Ti6CuGa [Pmna] by r2SCAN (remark: the magnetic order is undecided) -> total magnetic moment per formula unit 0.00 μB
Ba2LaCeTi2N6 [P21] by r2SCAN (remark: the magnetic order is undecided) -> total magnetic moment per formula unit 1.00 μB
CeLi2In [#225] by PBEsol+SOC (remark: another spin order may be lower) -> total magnetic moment per formula unit 0.85 μB
Ag2Ni3Cl8 [#12] by r²SCAN+U -> total magnetic moment per formula unit 0.00 μB
Mn5Si [#12] by r2SCAN -> total magnetic moment per formula unit 0.54 μB
TiNbMn2Ga [I4mm] by r2SCAN (remark: the magnetic order is undecided) -> total magnetic moment per formula unit 2.58 μB
YHfN2F [#33] by r2SCAN -> total magnetic moment per formula unit 0.00 μB
CoNi2 [P-3m1] by LDA -> total magnetic moment per formula unit 2.78 μB